DFT results

CuAg3 (P-6m2) by rSCAN -> cell volume 64.09 Å³, number of atoms in the cell 4, volume per atom 16.02 Å³
BaCaAs2O7 (P-1) by r2SCAN -> cell volume 331.1 Å³, number of formula units Z 2
SrSn2P2 (R-3m) by HSE06 -> cell volume (hexagonal axes) 390.8 Å³, number of formula units Z 3
chalcopyrite AgInSe2 by MACE-MPA-0 (machine-learned potential) -> cell volume (Z = 4) 466.4 Å³
Tl2CdSnSe4 (I-42m) by LAK -> cell volume 501.1 Å³, number of atoms in the cell 16
ZrNiBN (P4/nmm) by r2SCAN -> cell volume (8 atoms) 81.28 Å³
HfZr2N3 (P-3m1) by PET-OMAD-S (machine-learned potential) -> cell volume 69.87 Å³, number of formula units Z 1, volume per atom 11.64 Å³
Ni2AuAg (Fm-3m) by GAM -> cell volume 238.6 Å³, number of atoms in the cell 16, volume per atom 14.91 Å³
MgSO4·4H2O (P1) by r2SCAN+rVV10 -> cell volume 150.5 Å³, number of formula units Z 1, volume per atom 8.360 Å³
Ga3PAsSb (P3m1) by PBE -> cell volume (6 atoms) 148.7 Å³, volume per atom 24.79 Å³
Ir3P3I5Cl (P31m) by r2SCAN+D3(BJ) -> cell volume (Z = 1) 298.4 Å³
Mg2GeO4 (Pnma) by SevenNet-0 (machine-learned potential) -> cell volume 316.6 Å³, number of formula units Z 4, volume per atom 11.31 Å³
ZrTi2N3 (R32) by r2SCAN+D3(BJ)-ATM -> cell volume (hexagonal axes, 36 atoms) 370.7 Å³
KAgMo6S6 (P-6) by r2SCAN -> cell volume (Z = 1) 296.4 Å³
SnSi (Pmma) by LDA -> cell volume (8 atoms) 204.6 Å³
AgCuSe2 (P21/c) by PBEsol -> cell volume 155.6 Å³, number of formula units Z 2
BiSbSeTe2 (Cm) by PBE+D3(BJ) -> cell volume (10 atoms) 305.4 Å³
ReLi2Cl6 (R-3) by rVV10 (remark: not the ground state) -> cell volume (hexagonal axes) 577.3 Å³, number of atoms in the cell 27
PdTeSe (P3m1) by WC -> cell volume 64.32 Å³, number of formula units Z 1
InGa3P2As2 (R3m) by PBEsol -> cell volume (hexagonal axes, 24 atoms) 543.6 Å³, volume per atom 22.65 Å³
cubic perovskite LiTaO3 by HSE06 -> cell volume (5 atoms) 60.37 Å³, volume per atom 12.07 Å³
V5Ga (Cmmm) by LDA -> cell volume 152.7 Å³, number of atoms in the cell 12
Cr2MoO9 (P4/mmm) by PET-MAD-S 1.6 (machine-learned potential) -> cell volume (12 atoms) 147.5 Å³, volume per atom 12.29 Å³
CeSi2 (I41/amd) by PBEsol -> cell volume 230.3 Å³, number of atoms in the cell 12
TiHfN2 (R-3m) by PET-MAD-S 1.6 (machine-learned potential) -> cell volume (hexagonal axes, 12 atoms) 127.4 Å³, volume per atom 10.62 Å³
Zr2VCo2 (Immm) by r2SCAN -> cell volume (10 atoms) 157.6 Å³
Ca6SnPbNF (F-43m) by r2SCAN -> cell volume 942.1 Å³, number of atoms in the cell 40
Mn3(BO3)2 (R32) by r2SCAN+U -> cell volume (hexagonal axes, 33 atoms) 343.9 Å³, volume per atom 10.42 Å³
Cs2NaRhF6 (Fm-3m) by LDA -> cell volume 612.4 Å³, number of atoms in the cell 40, volume per atom 15.31 Å³
ScNbBi (I4/mmm) by PET-OMAD-S (machine-learned potential) -> cell volume (Z = 4) 259.4 Å³, volume per atom 21.62 Å³
Bi2Te2Se (R-3m) by GFN1-xTB (tight binding) -> cell volume (hexagonal axes) 426.7 Å³, number of atoms in the cell 15
BiSbSTe2 (C2/m) by BEEF-vdW -> cell volume 673.7 Å³, number of formula units Z 4, volume per atom 33.69 Å³